Ga4Nb2Y in I4/mmm | r²SCAN | n(Y 4d) per atom summed over filled states: 2.1 | centroid of the occupied Y 4d PDOS (EF = 0): -2.14 eV | n(Nb 4d) per atom summed over filled states: 4.3 | centroid of the occupied Nb 4d PDOS (EF = 0): -1.87 eV | n(Ga 4s) per atom summed over filled states: 1.0 | centroid of the occupied Ga 4s PDOS (EF = 0): -6.81 eV
Co2Ge in Pnma | r²SCAN | vF (rms): 2.84 10⁵ m/s | ωp (E ∥ a): 3.15 eV | b-axis plasma energy ħω_p: 3.74 eV | c-axis plasma frequency: 2.81 eV
C54 titanium disilicide | r²SCAN | volumetric mass density: 4.12 g/cm³ | signed distance to the hull of all other phases (positive above): 23 meV atom⁻¹ | cohesive energy (E_coh): 5.20 eV per atom | DOS at EF: 0.35 per eV per atom [measured: density 4.126 g/cm³ (C54, X-ray)]
Pt4Ni3 in R3, no spin | r²SCAN | volumetric mass density: 16.98 g/cm³ | cohesive energy (E_coh): 5.25 eV per atom | DOS at EF: 2.281 per eV per atom
Pt3La2 in Fdd2 | r²SCAN | n(La 5d) per atom summed over filled states: 2.1 | centroid of the occupied La 5d PDOS (EF = 0): -2.91 eV | n(La 4f) per atom summed over filled states: 0.2 | centroid of the occupied La 4f PDOS (EF = 0): -2.45 eV | n(Pt 5d) per atom summed over filled states: 9.0 | centroid of the occupied Pt 5d PDOS (EF = 0): -3.27 eV
AlGaAg2Te4(102) slab in I-42m | r²SCAN | surface ionization potential: 5.44 eV
Te2BiAsCl2 in Cm | PET-MAD-S 1.6+D3(BJ) (machine-learned potential) | formation energy: -0.57 eV per atom
Au6PtSc2 in C2/m | r²SCAN | formation energy: -0.62 eV per atom
TcTa6GaLa8O32 in P1 | r2SCANh | theoretical Eg: 2.17 eV
CoY2Ge4 in Amm2 | r²SCAN | bulk modulus B: 92 GPa
a-Se72Te20Ge8 | r2SCAN+rVV10 (remark: a learned potential made the glass) | harmonic specific heat at 100 K: 0.210 kJ/(kg K) | harmonic specific heat at 150 K: 0.243 kJ/(kg K) | harmonic specific heat at 200 K: 0.258 kJ/(kg K) | harmonic specific heat at 250 K: 0.266 kJ/(kg K) | harmonic specific heat at 300 K: 0.271 kJ/(kg K) | harmonic specific heat at 400 K: 0.276 kJ/(kg K)
ZrYSb2 in R-3m | r2SCAN+rVV10 | average interband ε₂ between 800 and 2500 nm: 12
WMoLiCs3O8 in P3m1 | PET-OMat-S (machine-learned potential) | elastic stiffness c44: 2.61 GPa | Poisson's ratio νH in the Hill approximation: 0.346 | polycrystalline longitudinal elastic wave velocity vl: 2.398 km s⁻¹ | polycrystalline shear wave velocity: 1.163 km s⁻¹ | Debye temperature from elastic constants: 138.8 K
La3Fe2C6 in P21/m | r²SCAN | n(La 5d) per atom summed over filled states: 1.9 | centroid of the occupied La 5d PDOS (EF = 0): -3.53 eV | n(La 4f) per atom summed over filled states: 0.2 | centroid of the occupied La 4f PDOS (EF = 0): -2.38 eV | n(Fe 3d) per atom summed over filled states: 6.6 | centroid of the occupied Fe 3d PDOS (EF = 0): -2.69 eV
Mo3Nb2Ta in P2/m | HSE06 | volume per atom: 16.5 Å3/atom
AgMnSe2 in P-3m1 | r²SCAN | ρλ product along the least favorable axis: 39.2 ×10⁻¹⁶ Ω m² | transport spin polarization: 100 %